First-principles data

Within r2SCAN meta-GGA, half-Heusler IrMnSb is found to have a unit-cell volume (Z = 4) of 228.6 Å³ and a volume per atom of 19.05 Å³.
Au$_{3}$O$_{2}$ (R$\bar{3}$m, No. 166) was studied in SevenNet-l3i5 (machine-learned potential), where its cell volume V (hexagonal axes) equals 265.0 Å³, its number of atoms in the cell equals 15 and its volume per atom equals 17.67 Å³.
Within r2SCAN+D3(BJ), C$_{28}$H$_{32}$HgO$_{9}$ (C2, No. 5) is found to have a unit cell volume (140 atoms) of 1274 Å³.
Within r2SCAN+rVV10, InAlS3 (Cmc21) is found to have a volume of the conventional unit cell (20 atoms) of 445.2 Å³.
Within r2SCAN meta-GGA, NiTeSe (P$\bar{3}$m1, No. 164) is found to have a cell volume of 124.3 Å³ and a number of formula units Z of 2.
Within rVV10, Zr$_{4}$HfS$_{3}$Se$_{7}$ (P3m1, No. 156) is found to have a cell volume of 376.2 Å³, a number of formula units Z of 1 and a volume per atom of 25.08 Å³.
Cu$_{2}$O$_{3}$ (Cmmm, No. 65) was studied in r2SCAN meta-GGA, where its unit-cell volume (Z = 4) equals 197.6 Å³.
Co$_{4}$Rh (R$\bar{3}$m, No. 166) was studied in MACE-MPA-0 (machine-learned potential), where its volume of the conventional unit cell (hexagonal axes) equals 178.0 Å³, its number of atoms in the cell equals 15 and its volume per atom equals 11.86 Å³.
Cr$_{2}$SiO$_{4}$ (Fddd, No. 70) was studied in r2SCAN+D4, where its conventional cell volume (Z = 8) equals 600.3 Å³ and its volume per atom equals 10.72 Å³.
Within r2SCAN meta-GGA, AuCrTi$_{2}$ (P4/mmm, No. 123) is found to have a volume of the conventional unit cell (Z = 1) of 61.56 Å³.
Within SevenNet-0+D3(BJ) (machine-learned potential), P2Se3 (P21/c) is found to have a cell volume V (Z = 4) of 483.2 Å³.
Ni3Pb (Pm-3m) was studied in PET-OMat-S (machine-learned potential), where its cell volume equals 54.95 Å³ and its number of atoms in the cell equals 4.
Sn$_{2}$GeSeTe$_{2}$ (P$\bar{3}$m1, No. 164) was studied in DFT (PBE), where its unit cell volume (Z = 1) equals 174.2 Å³.
Within DFT (PBEsol), In$_{2}$O$_{3}$ (Pbcn, No. 60) is found to have a conventional cell volume of 247.6 Å³ and a number of atoms in the cell of 20.
Within r2SCAN meta-GGA, ScCa$_{2}$O$_{3}$ (C2/m, No. 12) is found to have a cell volume V of 302.6 Å³ and a number of formula units Z of 4.
Within r2SCAN meta-GGA, InGa2N2As (Imm2) is found to have a cell volume of 191.6 Å³ and a number of formula units Z of 2.
Within r2SCAN meta-GGA, Ga$_{2}$La$_{3}$Li$_{2}$Ge$_{3}$O$_{5}$ (R$\bar{3}$m, No. 166) is found to have a unit cell volume (hexagonal axes, Z = 6) of 1529 Å³ and a volume per atom of 16.99 Å³.
WS2 (Pnnm) was studied in r2SCAN+rVV10, where its conventional cell volume (6 atoms) equals 101.6 Å³.
Within PBE+U, Eu$_{2}$BO$_{3}$I (P2$_{1}$/c, No. 14) is found to have a volume of the unit cell of 549.6 Å³ and a number of formula units Z of 4.
Within DFT (PBEsol), SnGeO$_{4}$ (Cmmm, No. 65) is found to have a volume of the unit cell of 129.5 Å³ and a number of formula units Z of 2.
NdPt2 (Fd-3m) was studied in r2SCAN0, where its cell volume equals 459.1 Å³, its number of formula units Z equals 8 and its volume per atom equals 19.13 Å³.
Cu6Sn (R-3m) was studied in r2SCAN meta-GGA, where its unit cell volume (hexagonal axes, Z = 3) equals 272.4 Å³.
BiAlS (Cmc2$_{1}$, No. 36) was studied in r2SCAN meta-GGA, where its cell volume (12 atoms) equals 331.3 Å³.
Within PET-OMat-S+D3(BJ) (machine-learned potential), Cs3RbNi2Bi4 (Amm2) is found to have a unit cell volume of 743.4 Å³ and a number of formula units Z of 2.
In$_{4}$RuMg (I4/mcm, No. 140) was studied in r2SCAN meta-GGA, where its cell volume V equals 520.3 Å³, its number of formula units Z equals 4 and its volume per atom equals 21.68 Å³.
Within TM, Pb2SnSSe2 (P-3m1) is found to have a unit cell volume (Z = 1) of 163.2 Å³.
Within PBE+D3(BJ), GaAsP$_{2}$ (Cm, No. 8) is found to have a unit-cell volume (24 atoms) of 456.7 Å³.
Ir$_{3}$Ru$_{4}$ (R$\bar{3}$m, No. 166) was studied in DFT (PBEsol), where its volume of the conventional unit cell (hexagonal axes, 21 atoms) equals 286.6 Å³.
SrSnO3 (Imma) was studied in DFT (PBE), where its cell volume (20 atoms) equals 275.9 Å³ and its volume per atom equals 13.79 Å³.
Within PET-OMat-S (machine-learned potential), Mn8Co4Si3Ge (P-43m) is found to have a volume of the conventional unit cell of 181.2 Å³ and a number of formula units Z of 1.
YB$_{3}$C$_{3}$ (Pm$\bar{3}$n, No. 223) was studied in r2SCAN meta-GGA, where its unit-cell volume equals 110.7 Å³ and its number of formula units Z equals 2.
Within r2SCAN+rVV10, Rb4Au6Se3S2 (P31m) is found to have a unit cell volume of 445.8 Å³, a number of formula units Z of 1 and a volume per atom of 29.72 Å³.